First-principles data

When MgNi3Sn3 (R-3) is calculated with r2SCAN, the shortest Ni–Sn bond length is 2.51 Å and the shortest Mg–Ni bond length is 2.59 Å.
We ran r2SCAN on ScAu2In (P4/mmm) and found that its shortest Sc–Au bond length is 2.87 Å and its shortest Au–In bond length is 3.03 Å.
We ran r2SCAN+rVV10 on Au1 Na1 Te1 (P6_3/mmc) and found that its shortest Au–Te bond length is 2.69 Å and its shortest Na–Au bond length is 3.38 Å.
When Ir1 La1 Sn2 (Cmcm) is calculated with r2SCAN, the shortest Ir–Sn bond length is 2.76 Å and the shortest La–Ir bond length is 3.09 Å.
When Nb2 Rh9 V1 (P4/mmm) is calculated with r2SCAN, the closest Rh–Rh contact distance is 2.66 Å, the shortest V–Rh bond length is 2.66 Å and the shortest Nb–Rh bond length is 2.71 Å.
When Ir1 Si3 Y4 (Pmm2) is calculated with r2SCAN, the shortest Ir–Si bond length is 2.46 Å, the closest Si–Si contact distance is 2.46 Å, the shortest Y–Ir bond length is 2.95 Å and the shortest Y–Si bond length is 2.96 Å.
When ordered Cs0.5Rb0.5VO3 (C2/c) is calculated with r2SCAN, the shortest V–O bond length is 1.63 Å, the shortest Cs–O bond length is 3.00 Å and the shortest Rb–O bond length is 3.00 Å.
We ran r2SCAN on Al1 Au2 Cu2 Mg1 Sc2 (P-4m2) and found that its shortest Cu–Al bond length is 2.73 Å, its shortest Sc–Cu bond length is 2.73 Å, its shortest Sc–Au bond length is 2.77 Å and its shortest Mg–Au bond length is 2.81 Å.
When Au3 La2 Rh1 Zn4 (P-4m2) is calculated with r2SCAN, the shortest Au–Zn bond length is 2.54 Å, the shortest Rh–Zn bond length is 2.54 Å and the shortest La–Zn bond length is 3.27 Å.
We ran r2SCAN on Cu2 Pd5 Th1 (I4/mmm) and found that its shortest Pd–Cu bond length is 2.59 Å, its closest Pd–Pd contact distance is 2.92 Å and its shortest Th–Pd bond length is 2.92 Å.
When cadmium ferrite (CdFe2O4) is calculated with r2SCAN+U, the shortest Fe–O bond length is 2.04 Å and the shortest Cd–O bond length is 2.15 Å.
When Bi1 O6 Ra2 Y1 (Fm-3m) is calculated with r2SCAN, the shortest Bi–O bond length is 2.11 Å, the shortest Y–O bond length is 2.24 Å and the shortest Ra–O bond length is 3.07 Å.
We ran r2SCAN+U+rVV10 on Cl6 Cr1 Pb1 Tl2 (P-1) and found that its shortest Cr–Cl bond length is 2.40 Å, its shortest Pb–Cl bond length is 2.84 Å and its shortest Tl–Cl bond length is 3.21 Å.
We ran r2SCAN on Ag7 In2 Sr3 (R-3m) and found that its closest Ag–Ag contact distance is 2.89 Å, its shortest Ag–In bond length is 2.89 Å, its shortest Sr–Ag bond length is 3.38 Å and its shortest Sr–In bond length is 3.41 Å.
We ran r2SCAN on Lu2 O5 Ti1 (Cmcm) and found that its shortest Ti–O bond length is 1.86 Å and its shortest Lu–O bond length is 2.13 Å.
When Bi1 P2 Pd7 (I4/mmm) is calculated with r2SCAN, the shortest Pd–P bond length is 2.38 Å and the shortest Pd–Bi bond length is 2.84 Å.
When F1 Mo1 Na1 O3 (P2_1/m) is calculated with r2SCAN, the shortest Mo–O bond length is 1.69 Å, the shortest Mo–F bond length is 2.12 Å and the shortest Na–F bond length is 2.30 Å.
We ran r2SCAN on Y3MgAg2 (P4/mmm) and found that its shortest Y–Ag bond length is 3.10 Å and its shortest Y–Mg bond length is 3.31 Å.
We ran r2SCAN on Hf2 Mg1 S4 (C2/m) and found that its shortest Hf–S bond length is 2.53 Å and its shortest Mg–S bond length is 2.57 Å.
When AlRhIrO6 (P-31c) is calculated with r2SCAN, the shortest Al–O bond length is 1.88 Å, the shortest Ir–O bond length is 1.95 Å and the shortest Rh–O bond length is 2.01 Å.
When Al2 Te1 Y5 (I4/mcm) is calculated with r2SCAN, the closest Al–Al contact distance is 2.84 Å, the shortest Y–Al bond length is 3.07 Å and the shortest Y–Te bond length is 3.30 Å.
When Bi2 Mg1 (C2/m) is calculated with r2SCAN+rVV10, the shortest Mg–Bi bond length is 3.04 Å and the closest Bi–Bi contact distance is 3.10 Å.
We ran r2SCAN+rVV10 on C26H36Al2Cl6N2 (P-1) and found that its shortest H–C bond length is 1.08 Å, its shortest N–C bond length is 1.29 Å, its closest C–C contact distance is 1.38 Å, its shortest N–Al bond length is 1.99 Å and its shortest Al–Cl bond length is 2.11 Å.
We ran r2SCAN on Am1 Li1 O3 Rb1 (Cmcm) and found that its shortest Li–O bond length is 1.91 Å, its shortest Am–O bond length is 2.23 Å and its shortest Rb–O bond length is 3.01 Å.